## Al(CH4ON2)(CH4PO3N2)(CH5PO3N2)2(OH)2 (P1)
HSE06+D3 results
magnetic moment per formula unit: 0.00 μB

## Hf2(CN2)N2 (P-3m1)
r2SCANh results
magnetic moment per formula unit: 0.00 μB

## YGeTe3 (R-3)
optB86b-vdW results
magnetic moment per formula unit: 0.00 μB

## SrHfN2 (P4/nmm)
r2SCAN results
magnetic moment per formula unit: 0.00 μB

## Cu2SbF8 (C2/m)
r2SCAN+U results
magnetic moment per formula unit: 1.00 μB

## Mn2Ir5Rh5 (Pmmm)
r2SCAN results
remark: another spin order may be lower
magnetic moment per formula unit: 4.31 μB

## Fr2EuAgF6 (Fm-3m)
r2SCAN results
magnetic moment per formula unit: 0.00 μB

## MnFeCo6 (Fm-3m)
r2SCAN results
remark: another spin order may be lower
magnetic moment per formula unit: 16.91 μB

## HgScAsI2 (P3m1)
r2SCAN+rVV10 results
magnetic moment per formula unit: 0.00 μB

## Ba2PN3 (Cmcm)
r2SCAN results
magnetic moment per formula unit: 0.00 μB

## NaCaAs (P-62m)
r2SCAN results
magnetic moment per formula unit: 0.00 μB

## Ca2SnO4 (Pbam)
PBEsol results
magnetic moment per formula unit: 0.00 μB

## K24Ir8O33 (Amm2)
r2SCAN results
remark: the magnetic order is undecided
magnetic moment per formula unit: 8.00 μB

## Sr2ZrVO6 (P4/mmm)
WC results
remark: another spin order may be lower
magnetic moment per formula unit: 1.00 μB

## Cr5SiB2 (I4/mcm)
r2SCAN results
magnetic moment per formula unit: 0.00 μB

## LiIr2Ga4 (P4/mmm)
r2SCAN results
magnetic moment per formula unit: 0.00 μB